First-principles data

HSE06 run on TiWSi in I4mm, No. 107 finished: unit cell volume (Z = 2) = 88.61 Å³, volume per atom = 14.77 Å³
PET-OMat-S (machine-learned potential) run on Sc2NiSb in Amm2 finished: unit cell volume (8 atoms) = 162.0 Å³
MACE-MPA-0 (machine-learned potential) run on Ta4Pd3Pt3 in Cmmm, No. 65 finished: unit cell volume = 326.3 Å³, number of formula units Z = 2
HSE06 run on Ba2CdAs2 in Cmc21 finished: unit cell volume = 656.4 Å³, number of atoms in the cell = 20
HSE06 run on BaMg2PtAg in Fmm2, No. 42 finished: unit cell volume = 499.8 Å³, number of formula units Z = 4
r2SCAN run on stannite Cu2HgGeTe4 finished: unit cell volume (16 atoms) = 458.9 Å³
r2SCAN run on NaTiHg in P21/m finished: unit cell volume = 805.3 Å³, number of formula units Z = 12
r2SCAN run on MgTi2N2 in P-3m1, No. 164 finished: unit cell volume = 58.40 Å³, number of formula units Z = 1